DFT (r2SCAN) run on monoclinic Cu5Si in Cm finished: electric field gradient V_zz at Si = 1.87 ×10²¹ V/m², asymmetry parameter η of the Si EFG tensor = 0.40
r2SCAN+rVV10 shifted to the HSE06 gap run on monoclinic Ac2LaRb3Te6 in C2/m finished: theoretical blueshift of the absorption onset from the bandgap = 0.42 eV, direct absorption onset at α = 10 μm⁻¹ = 2.98 eV, direct optical absorption coefficient α at λ = 589 nm = 0.00 per μm, theoretical maximum power conversion efficiency of a 0.5 μm thick solar cell from direct absorption = 5.3 %
DFT (r2SCAN) run on tetragonal BaGaInPt2 in P4/nmm finished: Ba 5p orbital occupancy per atom = 5.9, DOS-weighted average of E − E_F over occupied Ba 5p states = -13.35 eV, Pt 5d orbital occupancy per atom = 9.1, DOS-weighted average of E − E_F over occupied Pt 5d states = -3.15 eV, In 5s orbital occupancy per atom = 1.3, DOS-weighted average of E − E_F over occupied In 5s states = -5.55 eV
r2SCAN + spin-orbit coupling run on monoclinic Ba2Mg2P3 in C2/m (remark: The undoped crystal's own electrons and holes change the coefficient by 10 μV/K or more up to 10¹⁸ per cm³ at 600 K and up to 10¹⁹ at 900 K, and the second set's often at heavier doping and lower temperature too. Those values, of which some even have their sign reversed, hang on the gap, and on giving electrons and holes the same relaxation time. r2SCAN usually makes a gap too narrow. HSE06 gives these bands a gap of 0.94 eV) finished: undoped electrical conductivity over relaxation time along the third principal axis at 300 K = 7.9e-06 ×10¹⁸ per Ω m s, undoped electrical conductivity over relaxation time along the third principal axis at 600 K = 0.0050 ×10¹⁸ per Ω m s, undoped electrical conductivity over relaxation time along the third principal axis at 900 K = 0.046 ×10¹⁸ per Ω m s
DFT (r2SCAN) run on cubic CSi7 in P-43m, Si 2p photoelectron line, reference: silicon, in space group 227 finished: binding energy E_B (E_F = 0) = 98.86 eV, core-level shift = 0.07 eV, core-level shift excluding final-state screening = 0.26 eV, core-level shift due to final-state effects = -0.18 eV
DFT (r2SCAN) run on ZrTi2Ga2 in P4/mbm finished: elastic stiffness constant C11 = 219 GPa, elastic stiffness constant C12 = 60.1 GPa, elastic stiffness constant C13 = 81.8 GPa, elastic stiffness constant C33 = 146 GPa, elastic stiffness constant C44 = 91.4 GPa, elastic stiffness constant C66 = 69.8 GPa
DD-RSH-CAM run on Ge(SeO3)2 in Pa-3, Al on Ge's site finished: charge-state transition level (1+/0) referenced to the VBM = 1.44 eV, donor ionization energy (1+/0) = 5.51 eV, acceptor ionization energy (0/1-) = 1.74 eV, charge-state transition level (0/1-) under the CBM = 5.21 eV
r2SCAN+rVV10 with HSE06 band edges run on Rh(001) deposited on TiO2-terminated SrTiO3(001) (cubic perovskite structure) finished: n-type Schottky barrier = 0.78 eV
HSE06 + spin-orbit coupling run on columbite-type O6V2Zn, electron transport finished: Seebeck coefficient S at T = 300 K and doping concentration 1e+18 cm⁻³ = -668 μV/K, Seebeck coefficient S at T = 300 K and doping concentration 1e+19 cm⁻³ = -470 μV/K, Seebeck coefficient S at T = 300 K and doping concentration 1e+20 cm⁻³ = -275 μV/K, Seebeck coefficient S at T = 300 K and doping concentration 1e+21 cm⁻³ = -110 μV/K
DFT (r2SCAN) run on orthorhombic La2RhY in Pnma finished: formation energy per atom = -0.47 eV/atom
DFT (r2SCAN) run on hexagonal HoPtSn in P-62m finished: orientation-averaged linear CTE (100 K) = 8.9 ppm/°C, orientation-averaged linear CTE (200 K) = 10.5 ppm/°C, orientation-averaged linear CTE (300 K) = 10.9 ppm/°C, orientation-averaged linear CTE (400 K) = 11.0 ppm/°C, orientation-averaged linear CTE (500 K) = 11.1 ppm/°C, orientation-averaged linear CTE (700 K) = 11.2 ppm/°C
DFT (r2SCAN) run on rhombohedral Al4As4CdS in R3m finished: Al–S nearest-neighbor distance = 2.27 Å, Al–As nearest-neighbor distance = 2.46 Å, Cd–S nearest-neighbor distance = 2.57 Å
r2SCAN + spin-orbit coupling run on tetragonal Ge2HfO8Zr in I-4m2, holes finished: Seebeck coefficient S at T = 300 K and doping concentration 1e+18 cm⁻³ = 700 μV/K, Seebeck coefficient S at T = 300 K and doping concentration 1e+19 cm⁻³ = 502 μV/K, Seebeck coefficient S at T = 300 K and doping concentration 1e+20 cm⁻³ = 310 μV/K, Seebeck coefficient S at T = 300 K and doping concentration 1e+21 cm⁻³ = 148 μV/K
DFT (r2SCAN) run on LiNbO3-type MgTiO3 in R3c, Ir substituting for Ti, 12.5% Ir finished: total spin magnetic moment of the cell = 1 μB, highest spin moment of any atom = 0.544 μB
r2SCAN+rVV10 run on monoclinic Cs3Sc2Te6Tm in C2/m (remark: 4f levels left out) finished: energy above the convex hull = 4 meV per atom, density = 5.44 g/cc, E_form (SOC) = -1.518 eV/atom
r2SCAN+rVV10 shifted to the HSE06 gap run on monoclinic CdCl6Sn2 in C2/m finished: refractive index n at 33° from [100] (λ = 589 nm) = 2.18, index of refraction at 589 nm for light polarized 33° from the c-axis = 2.21, refractive index for 589 nm light polarised parallel to the b-axis = 2.26
r2SCAN+rVV10 run on rhombohedral Nb3Se8V in R-3m finished: d ln μ/d ln V of the magnetic moment μ = 0.44, hydrostatic bulk modulus = 33.9 GPa
PET-OMat-S (machine-learned potential) run on TaW5 in Cmmm finished: bulk elastic modulus = 277 GPa
DFT (r2SCAN) run on monoclinic Gd2O7Zr2 in P2_1/c finished: density of states effective mass for electrons = 5.2 m_e, effective density of states at the conduction band edge at 300 K = 3e+20 per cm³, E(next same-spin CB) − E(lowest CB) = 0.00 eV, energy distance to the bottom of the conduction band of opposite spin = 0.06 eV, effective hole mass = 10 m_e, hole DOS mass m_dh = 10 m_e
r2SCAN+rVV10 run on orthorhombic Ag2GeSTe2 (110) in Cmc2_1, GeTeS-terminated, with Ag beneath, from the bulk band edges finished: surface electron affinity χ = 4.96 eV
DFT-PBEsol run on tetragonal CMn2 in I4/mcm finished: formation energy per atom = 0.02 eV/atom
r2SCAN+U run on monoclinic CeCl6In2Na in C2/m finished: Ce–Cl nearest-neighbor distance = 2.74 Å, Na–Cl nearest-neighbor distance = 2.77 Å, In–Cl nearest-neighbor distance = 3.17 Å
r2SCAN+U run on monoclinic CuFe2F8·2H2O in C2/c finished: energy above the convex hull = 0.0 meV per atom, density = 3.28 g/cc
DFT (r2SCAN) run on Ca2Pt4AlSn3 in P-4m2 finished: Pt 5d orbital occupancy per atom = 9.1, DOS-weighted average of E − E_F over occupied Pt 5d states = -3.60 eV, Al 3p orbital occupancy per atom = 2.3, DOS-weighted average of E − E_F over occupied Al 3p states = -3.45 eV, Sn 5s orbital occupancy per atom = 1.5, DOS-weighted average of E − E_F over occupied Sn 5s states = -8.03 eV